First-principles data

1. rhombohedral Th$_{2}$SbTe [R$\bar{3}$m]: r2SCAN ΔH$_{f}$ -1.14 eV/atom
2. Mn₃YLiO₈ [Cm, no. 8]: r²SCAN+U ΔH$_{f}$ -2.35 eV/atom
3. Tl4Nb2S11 [P-1]: r²SCAN+rVV10 ΔH$_{f}$ -0.66 eV/atom
4. CuPtMo2S6 [Pnma]: r²SCAN+rVV10 ΔH$_{f}$ -0.72 eV/atom